r2SCAN meta-GGA gives Co1 Ge1 Mn2 [#44] a volume of the conventional unit cell of 104.8 Å³ and a number of formula units Z of 2.
r2SCAN meta-GGA predicts that Os1 P1 Zr1 [#189] has a volume of the conventional unit cell (Z = 3) of 138.1 Å³ and a volume per atom of 15.34 Å³.
DFT (PBE) predicts that Ba2 O4 Ti1 [#11] has a volume of the conventional unit cell of 271.3 Å³ and a number of formula units Z of 2.
SCAN+rVV10 gives At3 Ga2 [#141] a volume of the conventional unit cell (Z = 4) of 717.8 Å³.
PET-MAD-S 1.6 (machine-learned potential) gives BeZnTe2 [Pmn21] a volume of the conventional unit cell (8 atoms) of 203.9 Å³.
rev-vdW-DF2 predicts that 2H-MoS2 [P63/mmc] has a volume of the conventional unit cell (6 atoms) of 107.5 Å³.
r2SCAN+SOC gives In1 Ni6 Sn1 [#187] a volume of the conventional unit cell (Z = 1) of 100.5 Å³.
r2SCAN meta-GGA predicts that Mn4 O5 [#13] has a volume of the conventional unit cell (18 atoms) of 203.9 Å³ and a volume per atom of 11.33 Å³.
HSE12s predicts that Mo1 O2 Rb2 S2 [#15] has a volume of the conventional unit cell (Z = 4) of 745.7 Å³.
DFT (PBEsol) predicts that Ag2 O1 Sn1 Te3 Zn1 [#8] has a volume of the conventional unit cell (Z = 2) of 415.2 Å³ and a volume per atom of 25.95 Å³.
DFT (PBEsol) gives Gd1 N2 Y1 [#123] a volume of the conventional unit cell of 58.46 Å³ and a number of formula units Z of 1.
r2SCAN meta-GGA predicts that TlLu7Ge4O20 [Pc] has a volume of the conventional unit cell (64 atoms) of 869.1 Å³ and a volume per atom of 13.58 Å³.
HSE06 hybrid DFT predicts that Hf2 In1 N3 Na2 O2 [#166] has a volume of the conventional unit cell (hexagonal axes) of 375.9 Å³ and a number of atoms in the cell of 30.
HISS+SOC predicts that Ba2 Cl2 O2 Zn1 [#12] has a volume of the conventional unit cell (Z = 2) of 324.2 Å³.
rVV10 gives Ge3 O4 Zn1 [#25] a volume of the conventional unit cell of 125.2 Å³ and a number of atoms in the cell of 8.
DFT (PBEsol) predicts that ordered Ge0.5Si0.5O2 [#7] has a volume of the conventional unit cell (12 atoms) of 183.9 Å³.
rev-vdW-DF2 gives Pb2 S1 Se1 [#38] a volume of the conventional unit cell of 219.0 Å³ and a number of formula units Z of 2.
DFT-LDA predicts that Co1 P1 Ta1 [#62] has a volume of the conventional unit cell (12 atoms) of 145.2 Å³.
vdW-DF-cx predicts that foordite (SnNb2O6) has a volume of the conventional unit cell of 464.0 Å³, a number of formula units Z of 4 and a volume per atom of 12.89 Å³.
DFT (PBEsol) predicts that B1 PbS has a volume of the conventional unit cell of 206.2 Å³ and a number of formula units Z of 4.
r2SCAN+rVV10 gives C16H15N [#4] a volume of the conventional unit cell (Z = 2) of 579.2 Å³.
r2SCAN meta-GGA gives Bi1 Nb1 O6 Sr2 [#7] a volume of the conventional unit cell of 296.2 Å³ and a number of atoms in the cell of 20.
rVV10 predicts that Ga3 In1 S1 Te3 [#156] has a volume of the conventional unit cell (8 atoms) of 245.3 Å³.
r2SCAN+U+rVV10 gives Cr1 O14 P4 V1 [#1] a volume of the conventional unit cell of 247.2 Å³ and a number of atoms in the cell of 20.